First-principles data

Task: estimate the PBEsol result for Ni2Zr2TiHfSi6 (Cm, no. 8).
Answer: unit cell volume 366.4 Å³, number of formula units Z 2 and volume per atom 15.27 Å³

Q: What does r²SCAN+D3(BJ) give for C2H10N2Te5 (P21212, no. 18)?
A: The volume of the conventional unit cell (38 atoms) is 567.9 Å³.

Q: What does r²SCAN give for VTa2N3 (P-6, no. 174)?
A: The unit-cell volume (6 atoms) is 63.99 Å³.

Task: estimate the r²SCAN result for InAlFe3Si3 (P-1, no. 2).
Answer: cell volume V 204.9 Å³ and number of formula units Z 2

Q: What does PBEsol give for V5Al3 (I4/mmm)?
A: The unit cell volume (16 atoms) is 218.9 Å³.

Q: What does PET-MAD-S 1.6 (machine-learned potential) give for SnTiScN (P-3m1, no. 164)?
A: The volume of the unit cell is 124.2 Å³ and the number of formula units Z is 2.

Q: What does r²SCAN+rVV10 give for BiLuSe3 (R3m, no. 160)?
A: The cell volume (hexagonal axes, Z = 3) is 417.3 Å³.

Q: What does r²SCAN give for InPdY2 (Fm-3m, no. 225)?
A: The unit cell volume is 386.7 Å³, the number of atoms in the cell is 16 and the volume per atom is 24.17 Å³.

Task: estimate the HSE06 result for WBaS4 (I41/a, no. 88).
Answer: unit cell volume (24 atoms) 696.1 Å³ and volume per atom 29.00 Å³

Q: What does PET-MAD-S 1.6 (machine-learned potential) give for CdRb2F4 (I4/mmm, no. 139)?
A: The unit cell volume is 269.2 Å³, the number of formula units Z is 2 and the volume per atom is 19.23 Å³.

Task: estimate the r²SCAN result for Al3AuPa2 (P63/mmc, no. 194).
Answer: volume of the conventional unit cell 233.4 Å³ and number of formula units Z 2

Task: estimate the r²SCAN result for InCr8Ta3 (P3m1, no. 156).
Answer: unit cell volume (Z = 1) 165.0 Å³ and volume per atom 13.75 Å³

Task: estimate the GFN1-xTB (tight binding) result for AlGa2P3 (Cm, no. 8).
Answer: cell volume V (24 atoms) 530.6 Å³

Q: What does r²SCAN give for Sc4Al2N3 (P-3m1)?
A: The unit cell volume is 128.1 Å³ and the number of formula units Z is 1.

Q: What does r²SCAN+U+rVV10 give for Cr(OH)F2·H2O (P21, no. 4)?
A: The conventional cell volume is 144.3 Å³ and the number of atoms in the cell is 16.

Task: estimate the PBE result for Al2Cu4Pt (R3m, no. 160).
Answer: unit-cell volume (hexagonal axes, 21 atoms) 285.8 Å³

Task: estimate the r²SCAN+rVV10 result for tetragonal BaC2 (I4/mmm, no. 139).
Answer: volume of the unit cell 136.6 Å³, number of formula units Z 2 and volume per atom 22.76 Å³

Task: estimate the PBEsol result for CuGa2S3Br (Cm).
Answer: conventional cell volume 295.6 Å³ and number of atoms in the cell 14

Task: estimate the r²SCAN result for InZnNb4Hf4 (Cmmm, no. 65).
Answer: unit cell volume (Z = 2) 391.4 Å³

Q: What does r²SCAN give for CoMgH2 (P4/mmm, no. 123)?
A: The cell volume (Z = 1) is 33.12 Å³ and the volume per atom is 8.280 Å³.

Task: estimate the CHGNet 0.3.0 (machine-learned potential) result for tetragonal GeO2.
Answer: unit cell volume (Z = 2) 58.44 Å³ and volume per atom 9.741 Å³

Task: estimate the r²SCAN result for Sc4Te5Se (C2/m, no. 12).
Answer: cell volume V 582.0 Å³ and number of atoms in the cell 20

Q: What does r²SCAN give for Re2Ti (P-3m1, no. 164)?
A: The conventional cell volume (3 atoms) is 44.61 Å³.

Task: estimate the r²SCAN result for TiHf2SiC4 (P3m1, no. 156).
Answer: unit cell volume (Z = 1) 110.5 Å³ and volume per atom 13.81 Å³

Q: What does PBEsol give for SiSn (P-3m1)?
A: The volume of the unit cell (4 atoms) is 105.7 Å³.

Task: estimate the r²SCAN result for MgYPt2 (Fm-3m).
Answer: unit cell volume (Z = 4) 299.1 Å³ and volume per atom 18.69 Å³

Task: estimate the MACE-MPA-0 (machine-learned potential) result for WGeSi (I4mm, no. 107).
Answer: unit cell volume 86.48 Å³ and number of formula units Z 2

Q: What does r²SCANh give for AlFeNa2O4 (P41, no. 76)?
A: The volume of the conventional unit cell (Z = 4) is 417.9 Å³.

Q: What does PET-OMat-S (machine-learned potential) give for GaTaC2 (P63mc)?
A: The unit-cell volume (8 atoms) is 110.4 Å³.

Task: estimate the r²SCAN result for AlScSi (Cmmm, no. 65).
Answer: volume of the conventional unit cell 202.3 Å³ and number of atoms in the cell 12

Task: estimate the MACE-MPA-0+D3(BJ) (machine-learned potential) result for CdI2 (P42/nmc).
Answer: unit cell volume (Z = 2) 237.3 Å³

Task: estimate the MS0 result for RhTa4 (I4/m, no. 87).
Answer: volume of the conventional unit cell (Z = 2) 166.9 Å³